Simulation summary

Q: What does DFT-r2SCAN give for La4Pd2N (C2/m)?
A: The second-order elastic constant C11 is 84.0 GPa, the second-order elastic constant C12 is 47.8 GPa, the second-order elastic constant C13 is 46.8 GPa, the second-order elastic constant C22 is 87.6 GPa, the second-order elastic constant C23 is 49.1 GPa and the second-order elastic constant C33 is 107 GPa.

Q: What does DFT-r2SCAN give for Mn1 N1 (Pmmn)?
A: The second-order elastic constant C44 is 34.4 GPa, the second-order elastic constant C55 is 39.9 GPa and the second-order elastic constant C66 is 56.2 GPa.